When a sheet of Bi1 N1 O4 (Aem2) (1-layer slab) is calculated with SG4, the computed direct gap E$_g$,dir is 2.961 eV.
When Fe1 O6 Ti1 Tl2 (R3) is calculated with r²SCAN+U, the abs(m$_{spin}$) on Fe (SOC) is 3.98 μ_B.